First-principles data

1. CuCo(PO4)2 in P2_1/m: r2SCAN+U dNN(P–O) 1.50 Å, dNN(Cu–O) 1.80 Å, dNN(Co–O) 1.90 Å
2. Ni2AuSn in Fm-3m: DFT (r2SCAN) dNN(Ni–Au) 2.66 Å, dNN(Ni–Sn) 2.66 Å
3. CuScAs2O7 in C2: DFT (r2SCAN) dNN(As–O) 1.66 Å, dNN(Sc–O) 2.02 Å, dNN(Cu–O) 2.12 Å
4. Ca2Pt4AgGa3 in P-4m2: DFT (r2SCAN) dNN(Pt–Ga) 2.43 Å, dNN(Pt–Ag) 2.68 Å, dNN(Ca–Pt) 3.09 Å
5. Mg2AuZn in P2_1/m: DFT (r2SCAN) dNN(Au–Zn) 2.65 Å, dNN(Mg–Au) 2.76 Å
6. La2Pd4CuGa3 in P-4m2: DFT (r2SCAN) dNN(Pd–Ga) 2.50 Å, dNN(Pd–Cu) 2.55 Å, dNN(La–Pd) 3.30 Å
7. C15H26O3S in P1: r2SCAN+rVV10 dNN(H–O) 0.97 Å, dNN(C–H) 1.09 Å, dNN(C–O) 1.43 Å, dNN(O–S) 1.52 Å
8. Mn3Co3Si2 in R3m: DFT (r2SCAN) dNN(Co–Si) 2.39 Å, dNN(Mn–Co) 2.40 Å, distance between nearest manganese atoms 2.45 Å
9. Sr5InGa2 in I4/mcm: DFT (r2SCAN) distance between nearest gallium atoms 2.45 Å, dNN(Sr–Ga) 3.39 Å, dNN(Sr–In) 3.59 Å
10. BaBe2H6 in C2/c: DFT (r2SCAN) dNN(Be–H) 1.41 Å, dNN(Ba–H) 2.55 Å
11. CaMgIrSn in Cmc2_1: DFT (r2SCAN) dNN(Mg–Ir) 2.70 Å, dNN(Ir–Sn) 2.72 Å, dNN(Ca–Ir) 2.89 Å
12. CaMg2Pt in Pnma: DFT (r2SCAN) dNN(Mg–Pt) 2.75 Å, dNN(Ca–Pt) 2.95 Å